HSE06 with spin–orbit coupling predicts that p-type conduction in Mg$_2$TaN$_3$ [Cmc2$_1$, orthorhombic] has a largest ratio of power factor to scattering time at 300 K of 23 ×10¹⁰ W/(m K² s), a largest ratio of power factor to scattering time at 600 K of 45 ×10¹⁰ W/(m K² s) and a largest ratio of power factor to scattering time at 900 K of 55 ×10¹⁰ W/(m K² s).